Calculated properties

Formula, Space group, Method, Result
Hf4Ir3Cu, #139, DFT-r2SCAN, Hf–Ir nearest-neighbor distance 2.71 Å; Hf–Cu nearest-neighbor distance 2.82 Å
MgCrZn4, #216, DFT-r2SCAN, nearest-neighbour spacing d(Zn–Zn) 2.52 Å; Cr–Zn nearest-neighbor distance 2.96 Å; Mg–Zn nearest-neighbor distance 2.96 Å
Sc3GeTe2, #70, DFT-r2SCAN, Sc–Ge nearest-neighbor distance 2.71 Å; Sc–Te nearest-neighbor distance 2.90 Å
C10H8ClN3O2, #2, r²SCAN+rVV10, H–N nearest-neighbor distance 1.02 Å; C–H nearest-neighbor distance 1.08 Å; C–O nearest-neighbor distance 1.22 Å; C–N nearest-neighbor distance 1.30 Å; nearest-neighbour spacing d(N–N) 1.30 Å; nearest-neighbour spacing d(C–C) 1.38 Å
KZnPS4, #11, r²SCAN+rVV10, P–S nearest-neighbor distance 2.05 Å; Zn–S nearest-neighbor distance 2.29 Å; K–S nearest-neighbor distance 3.27 Å
Tl3Ce2NdS6, C2/m, r²SCAN+rVV10, Nd–S nearest-neighbor distance 2.85 Å; Ce–S nearest-neighbor distance 2.86 Å; Tl–S nearest-neighbor distance 3.24 Å
Sc2Fe2GeSiC, #8, DFT-r2SCAN, Fe–C nearest-neighbor distance 1.83 Å; Fe–Si nearest-neighbor distance 2.32 Å; Sc–C nearest-neighbor distance 2.38 Å; Fe–Ge nearest-neighbor distance 2.39 Å
TaPd8Al2, #71, DFT-r2SCAN, Pd–Al nearest-neighbor distance 2.53 Å; Ta–Pd nearest-neighbor distance 2.68 Å
Na2Ce2US6, #12, r²SCAN+rVV10, U–S nearest-neighbor distance 2.68 Å; Ce–S nearest-neighbor distance 2.82 Å; Na–S nearest-neighbor distance 2.91 Å
cubic rubidium hexabromostannate, -, r²SCAN+rVV10, Sn–Br nearest-neighbor distance 2.61 Å; Rb–Br nearest-neighbor distance 3.74 Å
CoPdSe3, #2, DFT-r2SCAN, Co–Se nearest-neighbor distance 2.30 Å; Pd–Se nearest-neighbor distance 2.49 Å
Ca3PdZn8, R-3m, DFT-r2SCAN, nearest-neighbour spacing d(Zn–Zn) 2.62 Å; Pd–Zn nearest-neighbor distance 2.70 Å; Ca–Zn nearest-neighbor distance 3.11 Å